First-principles data

| Compound | Space group | Case | Functional | Remark | Result |
|---|---|---|---|---|---|
| Rb2PdSe16 | P-4b2, #117 | - | r2SCAN+rVV10 | - | bulk over shear modulus 2.53; longitudinal sound speed 2.60 km/s; transverse sound speed 1.32 km/s; mean sound speed 1.48 km/s; Debye temperature 143 K; minimum lattice thermal conductivity 0.31 W/(m K) |
| monoclinic LaTaO4 | P21/c | - | r2SCAN | - | electrons per atom (filled shells, O 2p) 4.8; band centre from the valence band top (filled shells, O 2p) -1.89 eV |
| GeVTe3 | R-3, #148 | - | HSE06 | - | computed least direct gap 0.90 eV |
| Co5AlSi2 | P4/mmm, #123 | double counting: fixed, bands: pbesol, kelvin: 600 | PBEsol+DMFT at 600 K with a fixed double counting | - | magnetic ions' share of the states at the poorer edge of the gap by DMFT, taken as 0 if there is no gap or a wide band sets it 0.00 % |
| SrMgAsBr | P4/nmm, #129 | in the BaMgAsBr lattice | r2SCAN | - | computed band gap 1.64 eV |
| CeHf3O8 | P-1, #2 | Y(Ce) defect | HSE06 | - | transition level above valence band (+1/0) 0.44 eV; transition level below conduction band (+1/0) 3.48 eV; transition level above valence band (0/-1) 0.81 eV; transition level below conduction band (0/-1) 3.11 eV |
| SrSnS3 | R-3, #148 | - | r2SCAN+rVV10 | - | bulk modulus 59 GPa |
| BaAu2P4 | Fddd, #70 | - | r2SCAN | - | formation energy -0.58 eV/atom |
| CsSrBr3 | R3c | - | MACE-MPA-0 (machine-learned potential) | doubtful | formation energy -2.18 eV/atom |
| NaBa2AlP3 | C2/m | - | r2SCAN+SOC | - | valence spin splitting 0.00 meV; valence spin splitting coefficient α 0.00 eV Å; conduction spin splitting 0.00 meV; conduction spin splitting coefficient α 0.00 eV Å |
| tin sesquioxide (Sn2O3) | R-3, #148 | freestanding sheet, 1-layer | SOGGA | - | surface ionization energy 5.48 eV |
| Ba3Sn5 | Cmcm, #63 | - | r2SCAN | - | mean interband ε2 from 800 to 2500 nm 18 |
| SrCaZnTe3 | Cmcm, #63 | - | HSE06 | - | formation energy -1.41 eV/atom |
| scandium aluminate (ScAlO3) | Pmc21, #26 | - | PET-OMat-S (machine-learned potential) | - | lowest optical phonon at the zone centre (negative if imaginary) 118.4 cm⁻¹ |
| Au7In2SnSb2 | C2/m | - | r2SCAN | - | colour CIELAB (L*) 88; colour CIELAB (a*) 0.00; colour CIELAB (b*) 4; colour CIELAB (C*) 4 |
| Cs2SrVCl6 | Fm-3m, #225 | - | r2SCAN+U+rVV10 | - | magnetic moment 0.00 μB/atom |